DFT results

compound & space group & system & theory & remark & result \\
\hline
Cu$_{25}$Nb$_{18.8}$Ni$_{18.8}$Ti$_{18.8}$Zr$_{18.8}$ metallic glass & - & - & r2SCAN & a learned potential made the glass & harmonic phonon specific heat at 100 K 0.228 kJ/(kg K); harmonic phonon specific heat at 150 K 0.286 kJ/(kg K); harmonic phonon specific heat at 200 K 0.313 kJ/(kg K); harmonic phonon specific heat at 250 K 0.326 kJ/(kg K); harmonic phonon specific heat at 300 K 0.335 kJ/(kg K); harmonic phonon specific heat at 400 K 0.343 kJ/(kg K) \\
HfPd$_5$Cu$_2$ & C2/m & neutral antisite Pd on the Cu sublattice, 32-atom cell, from the pure elements & optB88-vdW & doubtful: it includes the strain energy of another functional's geometry & ΔE$_f$ 0.46 eV \\
Ba$_2$CuRhO$_6$ & C2/m & - & HSE06 & - & computed E$_{gap}$ 0.25 eV \\
CuAg9 & P4/mmm & - & r2SCAN & - & total magnetic moment per atom 0.00 μB/atom \\
Zn$_4$GaAlO$_7$ & P6$_3$/mmc & - & PBEsol & - & computed lowest direct band-gap energy E$_{dir}$ 1.126 eV \\
Ba$_2$InOsO$_6$ & Fm-3m & - & r2SCAN & - & energy above the ground-state hull 0.0 meV atom⁻¹; crystal binding energy relative to isolated atoms 5.39 eV/atom; calculated density 8.03 g/cc; heat of formation with spin-orbit effects included -2.228 eV/atom \\
Sc$_2$OSe$_2$ & C2/m & electrons & HSE06+SOC & - & S (900 K, doping 1e+18 cm⁻³) -671 μV/K; S (900 K, doping 1e+19 cm⁻³) -472 μV/K; S (900 K, doping 1e+20 cm⁻³) -277 μV/K; S (900 K, doping 1e+21 cm⁻³) -100 μV/K \\
Ba2ZrPbO6 & C2/m & - & AM05 & - & computed E$_{gap}$ 2.34 eV \\
Al$_8$PAs$_5$Sb$_2$ & Pm & neutral antisite Sb on the As sublattice (site 4 of 5), 48-atom cell & HSE06 & - & computed largest energy gap near the Fermi level 1.429 eV; computed HOMO-LUMO energy gap ΔE$_{HL}$ 1.429 eV \\
InGaSb$_2$ (100) (P-4m2) [zincblende (110)]/La$_2$Hf$_2$O$_7$ (110) (Fd-3m) heterojunction & - & - & r2SCAN+rVV10 with HSE06 band edges & - & VBO (film relative to the substrate) 3.49 eV; CBO (film relative to the substrate) -2.30 eV \\
MgCu$_2$Zn$_9$ & P6/mmm & - & r2SCAN & metallic, and in good metals electrons carry most of the heat & B/G 2.26; longitudinal acoustic velocity 4.47 km s⁻¹; transverse speed of sound 2.36 km s⁻¹; Debye-averaged speed of sound 2.64 km s⁻¹; T$_D$ 323 K; minimum lattice contribution to the thermal conductivity 0.87 W m-1 K-1 \\
Ba4P2S & Fd-3m & at 300 K & r2SCAN+rVV10 & - & percentage ratio of third-order to harmonic forces under classical thermal sampling 22; 4ph percentage of the scattering rate of heat-carrying modes 6; percentage of lattice thermal conductivity from wave-like tunnelling 8 \\
CuU$_3$O$_{10}$ & P-1 & at 600 K & r2SCAN & - & phonon thermal conductivity 2.3 W m-1 K-1; lattice thermal conductivity κ$_l$ in the absence of isotopic disorder 2.3 W m-1 K-1; lattice thermal conductivity κ$_L$ for 100 nm grains 1.9 W m-1 K-1; thermal diffusivity of the lattice 0.86 mm²/s; constant-volume heat capacity 2.64 MJ/(m³ K); heat-capacity-weighted anharmonic phonon linewidth as a percentage of frequency 5.8 \\
Mg6PtCu2 & Immm & - & r2SCAN & - & electron occupation of the 5d subshell per platinum atom 9.5; platinum 5d band centre (filled states only, Fermi level at zero) -3.26 eV; electron occupation of the 3d subshell per copper atom 9.9; copper 3d band centre (filled states only, Fermi level at zero) -3.37 eV \\
HfNi$_4$As$_2$ & P4$_2$/mnm & - & r2SCAN & - & worst-axis resistivity scaling figure of merit ρ$_0$ × λ 14.6 ×10⁻¹⁶ Ω m² \\
amorphous Al45Ta37Si18 oxide & - & - & HSE06 & a learned potential made the glass & computed energy gap including band tails 5.002 eV \\
Sn3Se2S2 & C2/m & electrons & r2SCAN+SOC & The undoped crystal's own electrons and holes change the coefficient by 10 μV/K or more up to 10¹⁸ per cm³ at 600 K and up to 10¹⁹ at 900 K, and the second set's often at heavier doping and lower temperature too. Those values hang on the gap, and on giving electrons and holes the same relaxation time. r2SCAN usually makes a gap too narrow. HSE06 gives these bands a gap of 0.94 eV & S (600 K, doping 1e+18 cm⁻³) -485 μV/K; S (600 K, doping 1e+19 cm⁻³) -308 μV/K; S (600 K, doping 1e+20 cm⁻³) -130 μV/K; S (600 K, doping 1e+21 cm⁻³) -72 μV/K \\
ZnGeP$_2$ (110) (I-42d)/CuGaSe$_2$ (110) (I-42d) heterojunction & - & - & r2SCAN+rVV10 & not checked against measurements & VBO (film relative to the substrate) -0.29 eV; CBO (film relative to the substrate) 0.53 eV \\
Ba8Al10O5(BO3)12 & P-1 & K on Ba's site, site 2i at 0.28 0.45 0.86 & HSE06 & further charges may be stable & trap level E$_t$ − E$_v$ (0/-) 0.95 eV; trap depth E$_c$ − E$_t$ (0/-) 5.30 eV \\
Gd(SeO3)F & P-1 & - & r2SCAN & - & enthalpy of formation -2.52 eV/atom \\
Ba$_2$NF (0001) (R-3m)/InSe (0001) (P-6m2) heterojunction & - & - & r2SCAN+rVV10 with HSE06 band edges & - & VBO (film relative to the substrate) 0.77 eV; CBO (film relative to the substrate) 1.51 eV \\
Ta$_5$Si$_4$ & Pnma & - & r2SCAN & - & atomic volume 15.5 A^3/atom \\
Ca$_2$Mn(BO$_3$)$_2$ & C2/m & - & r2SCAN+U & - & average spin moment per Mn atom including induced moments 5 Bohr magnetons \\
Pd4AuBi2 & C2/m & - & r2SCAN & - & minimum palladium–gold bond distance d$_{min}$ 2.83 Å; minimum palladium–bismuth bond distance d$_{min}$ 2.84 Å \\